Task: estimate the rSCAN result for GePtO4 (I41md) (remark: doubtful: it includes the strain energy of another functional's geometry).
Answer: formation energy -1.25 eV per atom

Task: estimate the r2SCAN+rVV10 result for a statistically disordered mixed crystal of SnxSi1−xSe2 (x = 0.879) (P-3m1, No. 164).
Answer: formation energy -0.43 eV per atom

Q: What does r²SCAN give for InSc2N3 (P-3m1, No. 164) (spin-unpolarized)?
A: The formation energy is -1.40 eV per atom.

Task: estimate the GGA-PBEsol result for Zn2CdCu3S6 (P3m1, No. 156).
Answer: formation energy -0.44 eV per atom

Task: estimate the r2SCAN+rVV10 result for Nb8NiSi2Te8 (I222, No. 23).
Answer: formation energy -0.65 eV per atom

Task: estimate the SOGGA result for C10H22 (P-1) (remark: doubtful: it includes the strain energy of another functional's geometry).
Answer: formation energy -0.20 eV per atom

Task: estimate the r2SCAN+rVV10 result for C12H12BF2N3O (P-1, No. 2).
Answer: formation energy -0.43 eV per atom

Task: estimate the rev-vdW-DF2 result for PbSb2Te4 (R-3m, No. 166).
Answer: formation energy -0.19 eV per atom

Q: What does N12 give for Al3Bi2P3S3 (Pmm2, No. 25)?
A: The formation energy is -0.27 eV per atom.

Task: estimate the rev-vdW-DF2 result for Al4Cu2Fe3Mg (P4/mmm, No. 123).
Answer: formation energy -0.29 eV per atom

Task: estimate the HSE result for Cu2KAsS3 (P-1, No. 2).
Answer: formation energy -0.57 eV per atom

Q: What does r²SCAN give for Sn4NiFe (P4/mcc, No. 124)?
A: The formation energy is 0.05 eV per atom.

Task: estimate the r²SCAN result for Ca2Ag2Ga (Immm).
Answer: formation energy -0.38 eV per atom

Task: estimate the r²SCAN result for SnHfEuRaO6 (F-43m, No. 216).
Answer: formation energy -2.98 eV per atom

Q: What does r²SCAN give for Ni2LaPN (Cmcm, No. 63)?
A: The formation energy is -0.94 eV per atom.

Q: What does r²SCAN give for Fe5NiO8 (R-3m, No. 166)?
A: The formation energy is -1.61 eV per atom.

Task: estimate the r²SCAN result for Ga4Ru2NiLa (R-3m, No. 166).
Answer: formation energy -0.45 eV per atom

Task: estimate the r²SCAN result for RhRu5Y6 (Cmmm, No. 65).
Answer: formation energy -0.40 eV per atom

Task: estimate the PBEsol+D3(BJ) result for BaCaTe2 (P4/mmm).
Answer: formation energy -1.63 eV per atom

Q: What does r²SCAN give for TmRbO2 (R-3m, No. 166)?
A: The formation energy is -3.04 eV per atom.

Q: What does r2SCAN+U give for CuCrF5 (C2/m)?
A: The formation energy is -2.51 eV per atom.

Q: What does r²SCAN give for MoWNb (P3m1, No. 156)?
A: The formation energy is -0.07 eV per atom.

Q: What does r²SCAN give for Ni5AgTe8 (F-43m, No. 216)?
A: The formation energy is -0.17 eV per atom.

Task: estimate the DFT-LDA result for Al6As5P (Cm, No. 8).
Answer: formation energy -0.52 eV per atom